DFT results

* CaGe2O5 (P-1): r2SCAN Fröhlich coupling constant α for electrons 1.64, electron polaron stabilization energy 119 meV, conduction-band polaron mass 0.49 m_e, Fröhlich electron-phonon coupling parameter for holes 5.06, hole-polaron binding energy Eb 390 meV, average LO phonon energy 71 meV
* CuCl(110) [F-43m]/BeSe(110) [F-43m] stack: r2SCAN+rVV10 ideal work of separation 0.890 J/m2, minimum atom–atom distance between film and substrate 2.09 Å, potential step due to the interface dipole -0.611 eV
* 2H-MoS2 (P63/mmc), C on S's site next to Ta on Mo's site: HSE06 E(1−/2−) - E_VBM 1.19 eV, E_CBM - E(1−/2−) 0.24 eV
* Ge5SeS4 (C2/m), holes: HSE06 + spin-orbit coupling highest power factor normalised by the relaxation time at room temperature with a Seebeck coefficient of magnitude no less than 100 microvolts per K 3.6 ×10¹⁰ W/(m K² s), highest power factor normalised by the relaxation time at 600 K with a Seebeck coefficient of magnitude no less than 100 microvolts per K 12 ×10¹⁰ W/(m K² s), highest power factor normalised by the relaxation time at 900 K with a Seebeck coefficient of magnitude no less than 100 microvolts per K 34 ×10¹⁰ W/(m K² s)
* In2S5 (Cc), at 300 K: r2SCAN+rVV10 median velocity of phonons carrying heat along the best-conducting direction 1.2 km/s, κ-weighted median phonon lifetime for transport along the most conductive direction 2.8 ps
* LiSr2Ge3 (Fmmm), electrons: HSE06 + spin-orbit coupling absolute Seebeck coefficient S(T = 300 K) at doping level N = 1e+18 cm⁻³ -4 μV/K, absolute Seebeck coefficient S(T = 300 K) at doping level N = 1e+19 cm⁻³ -4 μV/K, absolute Seebeck coefficient S(T = 300 K) at doping level N = 1e+20 cm⁻³ -5 μV/K, absolute Seebeck coefficient S(T = 300 K) at doping level N = 1e+21 cm⁻³ -20 μV/K
* Hf2Pd3Zn (P4mm): Eliashberg theory (on r2SCAN's linear response, with PBEsol's spin-orbit correction) Sommerfeld constant from r2SCAN with any spin-orbit coupling correction included 6.90 mJ/(mol K²), anisotropic Eliashberg Tc (r2SCAN, with any spin-orbit correction) 0.3 K, λep (r2SCAN, with any SOC correction) 0.34, isotropic Eliashberg Tc (r2SCAN, SOC-corrected where applicable) 0.0 K, twice the first moment of the Eliashberg function α²F(ω) 59.9 meV², logarithmic moment ω_log of the Eliashberg spectral function at the r2SCAN level, after any spin-orbit correction 10.6 meV
* KLiInAs2 (C2/m): r2SCAN+rVV10 E above hull 39 meV per atom, E_coh 2.85 eV per atom, calculated density 4.15 g/cm^3
* Pt4AgTiCu4 (Pmmm): MACE-MPA-0 (machine-learned potential) heat of formation -0.3 eV per atom
* In6NSb2PAs2 (Cm): PET-MAD-S 1.6 (machine-learned potential) bulk modulus 57 GPa
* Cs4HBrCl2 (P2/m): r2SCAN+rVV10 E above hull 52 meV per atom, E_coh 2.90 eV per atom, calculated density 3.43 g/cm^3
* UFe2SiC (Cmcm): r2SCAN calculated density 9.50 g/cm^3, energy relative to the most stable decomposition products -16 meV per atom, E_coh 5.72 eV per atom, total density of states (TDOS) at EF 0.66 per eV per atom
* strontium lutetium oxide (Cmcm), Sr vacancy (Va_{Sr}) diffusion, ion charge: 2, path: the easiest: HSE06 on a learned potential's paths migration barrier 1.18 eV
* Mn3Sb4(N2H4)2(OH)2S8 (P-1): HSE06 computed bandgap 2.1 eV
* chalcopyrite CuGaTe2 (I-42d), Mo substituting for Ga, 1 in 10: r2SCAN+rVV10 computed width of the largest electronic gap close to EF 0.542 eV, computed HOMO-LUMO gap 0.542 eV; vs experiment: undoped CuGaTe2 (chalcopyrite, I-42d): band gap 1.23 eV
* MoIr2Co (Amm2), Pt substituting for Ir (site 2 of 3), 1 in 16: r2SCAN lattice parameter along the a axis 4.313 Å, lattice constant b 5.438 Å, lattice constant c 9.348 Å, mean distance between the dopant and its 12 nearest neighbours 2.702 Å, ΔV_atom/V_atom 0.272 %